Computed values

cubic Al$_{3}$Ge (Pm-3m, no. 221) by PBEsol+D3(BJ) → unit cell volume (4 atoms) 64.42 Å³, volume per atom 16.10 Å³
cubic MoSi$_{2}$ (Fm-3m, no. 225) by r2SCAN meta-GGA → unit cell volume (Z = 4) 198.2 Å³, volume per atom 16.51 Å³
orthorhombic B$_{2}$Al$_{3}$N$_{5}$ (Imm2, no. 44) by GGA-PBEsol → unit cell volume (Z = 2) 170.1 Å³
monoclinic Y$_{2}$GeI$_{2}$ (C2/m, no. 12) by PET-OMAD-S+D3(BJ) (machine-learned potential) → unit cell volume 292.9 Å³, number of formula units Z 2
triclinic Ti$_{8}$Na$_{8}$S$_{31}$ (P1, no. 1) by r2SCAN+rVV10 → unit cell volume 987.0 Å³, number of atoms in the cell 47
trigonal PuLiCs$_{2}$Br$_{6}$ (P-3m1, no. 164) by r2SCAN+rVV10 → unit cell volume 343.9 Å³, number of formula units Z 1
monoclinic SrZn$_{2}$As$_{2}$O$_{8}$ (P2$_{1}$/c, no. 14) by r2SCAN meta-GGA → unit cell volume (Z = 4) 777.4 Å³
trigonal LiNaS$_{2}$ (P-3m1, no. 164) by GGA-PBEsol → unit cell volume (16 atoms) 304.1 Å³
C11H17NO3 (P1) by rVV10 (remark: doubtful: the cell isn't fully relaxed) → unit cell volume (Z = 1) 265.4 Å³
rhombohedral Al$_{2}$Co$_{3}$W$_{3}$ (R32, no. 155) by GGA-PBEsol → unit cell volume (hexagonal axes, Z = 3) 318.0 Å³
B1 CdTe by GGA-PBEsol → unit cell volume 217.0 Å³, number of atoms in the cell 8, volume per atom 27.12 Å³
Al1 Ga1 Se4 Sr1 (Ama2) by SOGGA11 → unit cell volume (Z = 4) 861.9 Å³
trigonal Sc$_{2}$AlN$_{3}$ (P-3m1, no. 164) by PET-MAD-S 1.6+D3(BJ) (machine-learned potential) → unit cell volume (Z = 1) 60.78 Å³
tetragonal MgLi$_{2}$Sr$_{2}$O$_{2}$Se$_{2}$ (I4/mmm, no. 139) by GGA-PBEsol → unit cell volume 306.6 Å³, number of formula units Z 2
HfSnSe4 (C2/m) by rev-vdW-DF2 → unit cell volume 314.6 Å³, number of atoms in the cell 12
Li2ZrCl6 (R-3) by r2SCAN+D3(BJ) → unit cell volume (hexagonal axes) 603.7 Å³, number of atoms in the cell 27
tetragonal SnNi$_{2}$Co (P4/mmm, no. 123) by SevenNet-l3i5 (machine-learned potential) → unit cell volume (Z = 1) 51.86 Å³
In4BiSb3 (I4mm) by DFT-LDA → unit cell volume 444.8 Å³, number of formula units Z 2, volume per atom 27.80 Å³
orthorhombic SnPbTl$_{2}$ICl$_{5}$ (Pmmm, no. 47) by GGA-PBE → unit cell volume (Z = 1) 384.7 Å³, volume per atom 38.47 Å³
KNaCl2 (R-3m) by RPBE → unit cell volume (hexagonal axes) 358.5 Å³, number of atoms in the cell 12
NaCuMn2O6 (Cm) by r2SCAN+rVV10 → unit cell volume 234.2 Å³, number of atoms in the cell 20
tetragonal ZnCu$_{2}$O$_{2}$ (P4$_{1}$2$_{1}$2, no. 92) by r2SCAN meta-GGA → unit cell volume 240.4 Å³, number of atoms in the cell 20, volume per atom 12.02 Å³
4H-PbI$_{2}$ by rev-vdW-DF2 → unit cell volume 254.9 Å³, number of atoms in the cell 6
Cu3PTe4 (P-43m) by HISS → unit cell volume (Z = 1) 204.7 Å³